Calculated properties

* MgHf3Co8 (space group P3m1): r2SCAN DOS(E_F) 1.02 per eV per atom
* ZrIrSi (101) (space group No. 62), ZrSi termination above Zr: r2SCAN mean in-plane tensile surface stress 1.4 N/m